DFT results

According to r2SCAN, Ti$_{2}$InN MAX phase (spin-orbit: if heavy) has a logarithmic moment ω$_{log}$ of the Eliashberg spectral function at the r2SCAN level, after any spin-orbit correction of 27.7 meV, a r2SCAN London penetration depth λ$_{L}$ in the clean limit, including any SOC correction of 70 nm, a r2SCAN superconducting coherence length in the clean limit, including any spin-orbit correction of 319 nm, a relative spread of the superconducting gap over the Fermi surface (r2SCAN, with any SOC correction) of 120 %, a product λ⟨ω²⟩ of EPC constant and mean square phonon frequency in r2SCAN, with any SOC correction of 538 meV² and a clean-limit depairing current density of 6 MA/cm².